First-principles data

* triclinic ZnMo$_{2}$O$_{4}$ (zinc molybdenum oxide) (space group No. 1): r2SCAN+U bulk modulus 159 GPa
* monoclinic Rb$_{3}$NaNp$_{2}$Se$_{6}$ (rubidium sodium neptunium selenide) (space group No. 12): r2SCAN+rVV10 electron density of states mass 28 m_e, effective density of conduction states at 300 K 3.7e+21 per cm³, distance to the next conduction band of its spin 0.00 eV, hole mass 5.3 m_e, hole density of states mass 8.1 m_e, effective density of valence states at 300 K 5.8e+20 per cm³
* monoclinic Ca-Rh-Au compound Ca$_{8}$RhAu$_{2}$ (space group No. 12): r²SCAN (remark: metallic, and in good metals electrons carry most of the heat) bulk over shear modulus 2.42, longitudinal sound speed 3.14 km/s, transverse sound speed 1.62 km/s, mean sound speed 1.82 km/s, Debye temperature 169 K, minimum lattice thermal conductivity 0.35 W/(m K)
* quartz (SiO$_{2}$) (space group No. 154), N–H complex (N$_\text{O}$–H$_\text{i}$): PBE0 binding energy (positive if they attract) (N_O(0) + H_i(+1) → N_O–H_i(+1)) 1.15 eV, binding energy (positive if they attract) (N_O(-1) + H_i(+1) → N_O–H_i(0)) 3.70 eV